Simulation summary

DFT-r2SCAN run on HgMn(SCN)4 (I-4) finished: unit-cell volume (28 atoms) = 570.1 Å³
DFT-PBEsol run on TiAlN2 (P-4m2) finished: unit cell volume (Z = 1) = 45.05 Å³
r²SCAN-L run on Na3AsS4 (I-43m) finished: unit cell volume = 352.4 Å³, number of formula units Z = 2
HISS run on Ca2AuO2Cl (R-3m) finished: unit-cell volume (hexagonal axes) = 339.5 Å³, number of formula units Z = 3
DFT-r2SCAN run on CaNi2Zn3 (P6/mmm) finished: volume of the conventional unit cell = 92.22 Å³, number of atoms in the cell = 6, volume per atom = 15.37 Å³
PET-MAD-S 1.6 (machine-learned potential) run on Mg14SnSb (Amm2) (remark: doubtful: it relaxed to a cell whose proportions differ from the given one's by over 8%) finished: cell volume = 732.0 Å³, number of formula units Z = 2, volume per atom = 22.88 Å³
DFT-r2SCAN run on ScCo2P2 (P-3m1) finished: cell volume = 69.50 Å³, number of atoms in the cell = 5, volume per atom = 13.90 Å³
PET-OMAD-S (machine-learned potential) run on Cs2KRbSe6 (Cm) finished: volume of the unit cell = 665.4 Å³, number of formula units Z = 2